DFT results

When interstitial O in T-TaYO4 is calculated with r2SCAN with HSE06 band edges, the number of singly occupied orbitals in the +2 charge state is 0.00, the number of singly occupied orbitals in the +1 charge state is 1, the number of singly occupied orbitals in the 0 charge state is 0.00 and the number of singly occupied orbitals in the -2 charge state is 0.00.

We ran r2SCAN with HSE06 band edges on interstitial Ba in Ti2Ba3O7 (Fmm2, no. 42) (remark: further charges may be stable) and found that its number of singly occupied orbitals in the +2 charge state is 0.00 and its number of singly occupied orbitals in the +1 charge state is 1.

We ran r2SCAN+rVV10 with HSE06 band edges on N on the Se site in In2ZnSe2S2 (P1, no. 1) (Wyckoff site 1a, x = 0.13, y = 0.64, z = 0.73) and found that its number of singly occupied orbitals in the 0 charge state is 1 and its number of singly occupied orbitals in the -1 charge state is 0.00.

We ran r2SCAN with HSE06 band edges on O vacancy in YZnAsO (P4/nmm) (remark: further charges may be stable) and found that its number of singly occupied orbitals in the +2 charge state is 0.00, its number of singly occupied orbitals in the +1 charge state is 1 and its number of singly occupied orbitals in the 0 charge state is 0.00.

We ran r2SCAN with HSE06 band edges on O on the Br site in Ba2BO3Br (P-3m1, no. 164) and found that its number of singly occupied orbitals in the 0 charge state is 1 and its number of singly occupied orbitals in the -1 charge state is 0.00.

When a vacancy on the Se sublattice in Li2KAsSe4 (I-42m, no. 121) is calculated with r2SCAN+rVV10 with HSE06 band edges (remark: further charges may be stable), the number of singly occupied orbitals in the +1 charge state is 1 and the number of singly occupied orbitals in the 0 charge state is 0.00.

We ran r2SCAN with HSE06 band edges on interstitial Se in ordered ZnSe0.875S0.125 (F-43m, no. 216) and found that its number of singly occupied orbitals in the +2 charge state is 0.00, its number of singly occupied orbitals in the +1 charge state is 1 and its number of singly occupied orbitals in the 0 charge state is 0.00.

When S on the O site in HfOS (P2_13, no. 198) is calculated with r2SCAN with HSE06 band edges (remark: further charges may be stable), the number of singly occupied orbitals in the +4 charge state is 0.00, the number of singly occupied orbitals in the +2 charge state is 0.00, the number of singly occupied orbitals in the +1 charge state is 1 and the number of singly occupied orbitals in the 0 charge state is 0.00.

We ran r2SCAN with HSE06 band edges on Be on the B site in Sr6ScAlB6O18 (R-3, no. 148) and found that its number of singly occupied orbitals in the +1 charge state is 0.00, its number of singly occupied orbitals in the 0 charge state is 1 and its number of singly occupied orbitals in the -1 charge state is 0.00.

We ran r2SCAN with HSE06 band edges on Ga on the Ge site in topaz-type Al2GeO4F2 (remark: further charges may be stable) and found that its number of singly occupied orbitals in the 0 charge state is 1 and its number of singly occupied orbitals in the -1 charge state is 0.00.

We ran r2SCAN+rVV10 with HSE06 band edges on the Al interstitial in InP and found that its number of singly occupied orbitals in the +3 charge state is 0.00, its number of singly occupied orbitals in the +2 charge state is 1 and its number of singly occupied orbitals in the +1 charge state is 0.00.

When N on the Se site in Mg3SeS2 (Immm, no. 71) is calculated with r2SCAN with HSE06 band edges (remark: further charges may be stable), the number of singly occupied orbitals in the 0 charge state is 1 and the number of singly occupied orbitals in the -1 charge state is 0.00.